DFT results

[r2SCAN+rVV10] I4/mmm Pt₂Si(101) on a P6₃/mmc InSe(0001) substrate: d_min (film–substrate) = 2.52 angstrom, interfacial dipole shift = 0.61 eV
[r2SCAN+rVV10] P6₃/mmc V₂AlC(0001) on a P3̄m1 La₂O₃(0001) substrate: d_min (film–substrate) = 2.03 angstrom, interfacial dipole shift = 2.91 eV